DFT results

crystal & space group & case & functional & zero-phonon line (ZPL) for electron capture at q = 0 [eV] & structural relaxation energy after a defect of charge 0 captures an electron [eV] & mean phonon energy E$_{ph}$ for capture of an electron by the 0 charge state [meV] & lower bound on the Huang–Rhys factor S for electron capture in charge state 0 & classical NMP barrier (e⁻ capture, initial charge state 0) [eV] & PL peak position for radiative electron capture by the 0 charge state [eV] \\
\hline
Li$_{5}$NbO$_{5}$ & C2/m & lithium-site vacancy (VLi), at (0, 0, 0), Wyckoff 2a & r2SCAN with HSE06 band edges & 3.30 & 1.40 & 63 & 22.2 & 0.65 & 1.90 \\